Simulation summary

Hf2TiNbAl2 (P-4m2)
functional: DFT (r2SCAN)
remark: the magnetic order is undecided
net magnetization: 0.0 μ_B/atom

Y<sub>2</sub>In (P6<sub>3</sub>/mmc, hexagonal)
functional: DFT (r2SCAN)
remark: the magnetic order is undecided
net magnetization: 0.0 μ_B/atom

Mg<sub>3</sub>B<sub>5</sub>C (Amm2, orthorhombic)
functional: DFT (r2SCAN)
net magnetization: 0.0 μ_B/atom

ordered Mg<sub>0.5</sub>Cd<sub>0.5</sub>S (Pna2<sub>1</sub>, orthorhombic)
functional: r²SCAN+rVV10
net magnetization: 0.0 μ_B/atom

cubic perovskite SrMnO<sub>3</sub>
functional: r²SCAN+U
net magnetization: 0.0 μ_B/atom

Ba<sub>6</sub>Sr<sub>8</sub>Ir (R-3, rhombohedral)
functional: DFT (r2SCAN)
net magnetization: 0.0 μ_B/atom

SnGeTeSe (P2<sub>1</sub>/m, monoclinic)
functional: r²SCAN+rVV10
net magnetization: 0.0 μ_B/atom

ordered Ga<sub>0.75</sub>Al<sub>0.25</sub>N (Cm, monoclinic)
functional: B3LYP
net magnetization: 0.0 μ_B/atom

Rb<sub>2</sub>CaNiF<sub>6</sub> (Fm-3m, cubic)
functional: r²SCAN+U
net magnetization: 0.0 μ_B/atom

Au<sub>2</sub>Se (P4/nmm, tetragonal)
functional: r²SCAN+rVV10
net magnetization: 0.0 μ_B/atom

MgH<sub>2</sub> (P-3m1, trigonal)
functional: r²SCAN+rVV10
net magnetization: 0.0 μ_B/atom

YZr<sub>2</sub>N<sub>3</sub> (P4/mmm, tetragonal)
functional: DFT (r2SCAN)
net magnetization: 0.0 μ_B/atom